Calculated properties

| crystal | symmetry | functional | result |
|---|---|---|---|
| Ga2Sr3Zn4 | C2/m | DFT-r2SCAN | colour CIELAB (L*) 82; colour CIELAB (a*) -2; colour CIELAB (b*) 27; colour CIELAB (C*) 27 |
| Br8Tl2U | C2/m | r²SCAN+rVV10 | volume 36.6 Å³/atom |
| Li3LaTe3 | R-3 | r²SCAN+rVV10 | energy of formation -1.40 eV/atom |
| Hf2Sc9Zr | P4/mmm | DFT-r2SCAN | net spin moment (with spin-orbit coupling) 0.09 μB per formula unit |
| MgGa2O4 | Cm | DFT-r2SCAN | nearest neighbours (Ga–O) 1.85 Å; nearest neighbours (Mg–O) 1.94 Å |
| KRaS4Ta | P21/m | r²SCAN+rVV10 | mean electron mass 1.30 m_e |
| Au3F12La | R-3c | DFT-r2SCAN | energy above hull 0.0 meV/atom; cohesive energy 3.57 eV/atom; density 5.98 g/cm³; formation energy with spin-orbit coupling -2.043 eV/atom |
| I6K3LiNa2 | C2/m | r²SCAN+rVV10 | mean Bader charge (K) 0.82 e; mean Bader charge (Na) 0.87 e; mean Bader charge (Li) 0.92 e; mean Bader charge (I) -0.85 e |
| Zr9CoPd9Pb8Bi | Imm2 | DFT-PBEsol | net moment 0.00 μB/atom |
| SrBi2Se6 | P-31m | DFT-r2SCAN | density of states within about 0.2 eV of the Fermi level 0.475 states/eV per atom |
| ZrTi3Rh2 | P4mm | DFT-r2SCAN | permittivity at 633 nm (ε1) 2.7; permittivity at 633 nm (ε2) 33 |
| BiGa3Pd4Sr2 | P-4m2 | DFT-r2SCAN | nearest neighbours (Pd–Ga) 2.50 Å; nearest neighbours (Pd–Bi) 2.74 Å; nearest neighbours (Sr–Pd) 3.35 Å |